Simulation summary

Ca4Te3O in No. 221 by DD-RSH-CAM → calculated energy gap 2.79 eV
C14H10F2N2 in No. 14 by HSE06 → calculated energy gap 3.07 eV
Zn2V6C in No. 189 by r2SCAN → calculated energy gap 0.00 eV
Mn2Co2Ni2Au2N in Fmmm by LDA → calculated energy gap 0.00 eV
SnSi2 in No. 141, -0.75% (001) biaxial strain by LDA → calculated energy gap 0.00 eV
In4Se3 in No. 58 by HSE06 → calculated energy gap 0.60 eV; vs experimental value: band gap 0.64 eV (orthorhombic, direct)
InNaK2As2 in No. 72 by HSE06 → calculated energy gap 1.42 eV
C4H12N2O13Si6 in No. 15 by HSE06 → calculated energy gap 6.81 eV
TiAuAl in P63/mmc, +1.5% biaxial strain in the (10-10) plane by HSE06 → calculated energy gap 0.00 eV
WMn2Se4 in No. 1 by HSE06 → calculated energy gap 0.12 eV
InSc2Se4 in No. 12 by HSE06 → calculated energy gap 2.05 eV
PdAs2 in No. 58 by r2SCAN → calculated energy gap 0.00 eV
Fe4Ti2SiGe in P4/nmm, 2 + 2 superlattice by r2SCAN → calculated energy gap 0.61 eV
Ga2CaS4 in No. 166 by HSE06 → calculated energy gap 1.75 eV; vs experimental value: Ga2CaS4 (orthorhombic, Fddd): band gap 4.2 eV
SmCsO2 in No. 194 by GW (G₀W₀@r²SCAN) (remark: 4f levels left out) → calculated energy gap 4.88 eV
Ca6Ge2NF in No. 225 by HSE06 → calculated energy gap 0.69 eV